When Sc₃Zn₂Al₄ (space group C2/m, No. 12) is calculated with r2SCAN meta-GGA, the wavelength (dip in reflectance) is 440 nm and the reflectance (dip in reflectance) is 42 %. We ran r2SCAN meta-GGA on ZrPdAuZn (space group F-43m) and found that its wavelength (dip in reflectance) is 420 nm and its reflectance (dip in reflectance) is 34 %. When ScTi2P (space group Cmcm) is calculated with r2SCAN meta-GGA, the wavelength (dip in reflectance) is 470 nm and the reflectance (dip in reflectance) is 42 %. We ran r2SCAN meta-GGA on Ni₄Zn₃Sn (space group I4/mmm, No. 139) and found that its wavelength (dip in reflectance) is 410 nm and its reflectance (dip in reflectance) is 32 %. We ran r2SCAN meta-GGA on PaIr₃ (space group Pm-3m, No. 221) and found that its wavelength (dip in reflectance) is 410 nm and its reflectance (dip in reflectance) is 44 %. We ran r2SCAN meta-GGA on FrAuSn₂ (space group Cmcm, No. 63) and found that its wavelength (dip in reflectance) is 490 nm and its reflectance (dip in reflectance) is 42 %. We ran r2SCAN+U on MnPaGe2O8 (space group I-4m2) and found that its wavelength (dip in reflectance) is 680 nm and its reflectance (dip in reflectance) is 9 %. When Ca₂LaSi₄ (space group Immm, No. 71) is calculated with r2SCAN meta-GGA, the wavelength (dip in reflectance) is 540 nm and the reflectance (dip in reflectance) is 32 %. We ran r2SCAN meta-GGA on Zr₇Bi (space group Fm-3m, No. 225) and found that its wavelength (dip in reflectance) is 570 nm and its reflectance (dip in reflectance) is 52 %. We ran r2SCAN meta-GGA on MgNi₂Ga₃ (space group Cmcm, No. 63) and found that its wavelength (dip in reflectance) is 400 nm and its reflectance (dip in reflectance) is 44 %. When YCd3 (space group Fm-3m) is calculated with r2SCAN meta-GGA, the wavelength (dip in reflectance) is 570 nm and the reflectance (dip in reflectance) is 57 %. We ran r2SCAN meta-GGA on ScMg₃ (space group Pm-3m, No. 221) and found that its wavelength (dip in reflectance) is 560 nm and its reflectance (dip in reflectance) is 48 %. We ran r2SCAN meta-GGA on ScMg₂Ni (space group Cmcm, No. 63) and found that its wavelength (dip in reflectance) is 620 nm and its reflectance (dip in reflectance) is 58 %. We ran r2SCAN meta-GGA on LaY₂Pd₂AgIn₃ (space group Amm2, No. 38) and found that its wavelength (dip in reflectance) is 400 nm and its reflectance (dip in reflectance) is 46 %. We ran r2SCAN meta-GGA on MgHf₂Pd₃ (space group P-3m1, No. 164) and found that its wavelength (dip in reflectance) is 430 nm and its reflectance (dip in reflectance) is 31 %. When HfZr₂Se₄ (space group C2/m, No. 12) is calculated with r2SCAN meta-GGA, the wavelength (dip in reflectance) is 520 nm and the reflectance (dip in reflectance) is 21 %. We ran r2SCAN meta-GGA on Rh2FeGa (space group P4/mmm) and found that its wavelength (dip in reflectance) is 500 nm and its reflectance (dip in reflectance) is 55 %. When AuZn₂ (space group Cmcm, No. 63) is calculated with r2SCAN meta-GGA, the wavelength (dip in reflectance) is 500 nm and the reflectance (dip in reflectance) is 62 %. When SrMg2Zn2In2 (space group R-3m) is calculated with r2SCAN meta-GGA, the wavelength (dip in reflectance) is 710 nm and the reflectance (dip in reflectance) is 55 %. We ran r2SCAN meta-GGA on Nb₂RhPd (space group P4/mmm, No. 123) and found that its wavelength (dip in reflectance) is 460 nm and its reflectance (dip in reflectance) is 53 %. When NbVFe₂ (space group P4/mmm, No. 123) is calculated with r2SCAN meta-GGA, the wavelength (dip in reflectance) is 490 nm and the reflectance (dip in reflectance) is 51 %. When Sc₂Rh₄ZnIn (space group R-3m, No. 166) is calculated with r2SCAN meta-GGA, the wavelength (dip in reflectance) is 560 nm and the reflectance (dip in reflectance) is 40 %. When Mn₄Co₂GeSi (space group P-4m2, No. 115) is calculated with r2SCAN meta-GGA, the wavelength (dip in reflectance) is 470 nm and the reflectance (dip in reflectance) is 51 %. When La6NiRhIr2 (space group R3) is calculated with r2SCAN meta-GGA, the wavelength (dip in reflectance) is 650 nm and the reflectance (dip in reflectance) is 46 %. When NbPtCu (space group P-6m2, No. 187) is calculated with r2SCAN meta-GGA, the wavelength (dip in reflectance) is 570 nm and the reflectance (dip in reflectance) is 47 %. We ran r2SCAN meta-GGA on DyRhIn (space group P-62m, No. 189) and found that its wavelength (dip in reflectance) is 610 nm and its reflectance (dip in reflectance) is 45 %. We ran r2SCAN meta-GGA on YNbRu₂ (space group Fm-3m, No. 225) and found that its wavelength (dip in reflectance) is 430 nm and its reflectance (dip in reflectance) is 49 %. We ran r2SCAN meta-GGA on Sc5Mg2Hf (space group I4/mmm) and found that its wavelength (dip in reflectance) is 740 nm and its reflectance (dip in reflectance) is 52 %. We ran r2SCAN meta-GGA on ZrNiPd₂ (space group P4/mmm, No. 123) and found that its wavelength (dip in reflectance) is 450 nm and its reflectance (dip in reflectance) is 59 %. We ran r2SCAN meta-GGA on Nb₄AuC₂As (space group P-6m2, No. 187) and found that its wavelength (dip in reflectance) is 510 nm and its reflectance (dip in reflectance) is 47 %. We ran r2SCAN+rVV10 on Y₃PdTe₂ (space group C2/m, No. 12) and found that its wavelength (dip in reflectance) is 710 nm and its reflectance (dip in reflectance) is 22 %. When Ba₂PtAu₃Sb₄ (space group P-4m2, No. 115) is calculated with r2SCAN+rVV10, the wavelength (dip in reflectance) is 690 nm and the reflectance (dip in reflectance) is 44 %.